Computed values

We ran r2SCAN on YZrPd$_6$ (P4/mmm, no. 123) and found that its net moment per formula unit is 0.00 μB.
We ran PBE on Mg$_5$As$_2$O$_{10}$ (P$\bar{1}$, no. 2) and found that its net moment per formula unit is 0.00 μB.
We ran r2SCAN+rVV10 on CoNi (Pnma, no. 62) and found that its net moment per formula unit is 2.60 μB.
We ran HSE06 on Ba$_3$Zr$_2$TiO$_9$ (P$\bar{3}$m1, no. 164) and found that its net moment per formula unit is 0.00 μB.
We ran rev-vdW-DF2 on aluminium oxyiodide (Pmmn, no. 59) and found that its net moment per formula unit is 0.00 μB.
When AgPb$_3$Se$_3$Br (Pm$\bar{3}$m, no. 221) is calculated with r2SCAN+rVV10, the net moment per formula unit is 0.00 μB.
When FeNi$_2$Bi (Fm$\bar{3}$m, no. 225) is calculated with r2SCAN+rVV10, the net moment per formula unit is 3.75 μB.
When Cu3ScO3 (I4132) is calculated with r2SCAN, the net moment per formula unit is 0.00 μB.
When AgCuF$_6$ (R$\bar{3}$, no. 148) is calculated with PBE, the net moment per formula unit is 0.00 μB.
When V2MoO6 (P-31m) is calculated with r2SCAN+SOC (remark: another spin order may be lower), the net moment per formula unit is 4.00 μB.
We ran r2SCAN on KSrSc$_6$Au$_8$Ge$_8$ (P3m1, no. 156) (remark: the magnetic order is undecided) and found that its net moment per formula unit is 0.73 μB.
When ThFe$_2$GeC (P4mm, no. 99) is calculated with r2SCAN, the net moment per formula unit is 0.00 μB.
When CaCuF$_4$ (I4/mcm, no. 140) is calculated with r2SCAN+U, the net moment per formula unit is 0.00 μB.
We ran r2SCANh on K$_4$HgO$_2$F$_2$ (I4/mmm, no. 139) and found that its net moment per formula unit is 0.00 μB.
We ran r2SCAN+U on triclinic manganese iron molybdenum oxide (Mn2FeMoO6) (No. 1) and found that its net moment per formula unit is 4.0 μB.
We ran PBEsol on orthorhombic AgCoIn2Bi2 intermetallic (No. 22) and found that its net moment per formula unit is 0.44 μB.
When stannous chlorofluoride (P2$_1$/m, no. 11) is calculated with r2SCAN+rVV10, the net moment per formula unit is 0.00 μB.
We ran r2SCAN+rVV10 on NiSc7I12 (R-3) (remark: the magnetic order is undecided) and found that its net moment per formula unit is 0.00 μB.
We ran r2SCAN+U on Mn$_3$O$_2$F$_4$ (P$\bar{1}$, no. 2) and found that its net moment per formula unit is 13.00 μB.
We ran PBE on La2NiIr3 (R-3m) and found that its net moment per formula unit is 0.00 μB.
We ran r2SCAN on WRh$_8$ (I4/mmm, no. 139) and found that its net moment per formula unit is 0.00 μB.
We ran r2SCAN on MnNi$_{15}$Al$_4$ (P4/mmm, no. 123) and found that its net moment per formula unit is 9.11 μB.
When TaNiGe (Pnma, no. 62) is calculated with r2SCAN, the net moment per formula unit is 0.00 μB.
We ran r2SCAN on BaRhPuS3 (Cmcm) and found that its net moment per formula unit is 0.00 μB.
We ran r2SCAN on Sc$_2$GaAl (Amm2, no. 38) (remark: the magnetic order is undecided) and found that its net moment per formula unit is 0.00 μB.
We ran r2SCAN on MgTiCu$_2$ (P4/mmm, no. 123) and found that its net moment per formula unit is 0.00 μB.
When RhBe$_4$Ge (F$\bar{4}$3m, no. 216) is calculated with r2SCAN, the net moment per formula unit is 0.00 μB.
When Ag$_4$CoS$_3$ (R$\bar{3}$, no. 148) is calculated with r2SCAN+rVV10, the net moment per formula unit is 0.00 μB.
When GaTiTaO$_6$ (P4$_2$nm, no. 102) is calculated with HSE06, the net moment per formula unit is 0.00 μB.
When fluorite-type lanthanum dihydride (Fm$\bar{3}$m, no. 225) is calculated with vdW-DF3-opt2, the net moment per formula unit is 0.00 μB.
We ran r2SCAN on ZnBe$_4$O$_5$ (Cmc2$_1$, no. 36) and found that its net moment per formula unit is 0.00 μB.
When MgLa$_2$CoO$_6$ (R$\bar{3}$, no. 148) is calculated with r2SCAN (remark: other calculations of this phase find no net moment), the net moment per formula unit is 1.0 μB.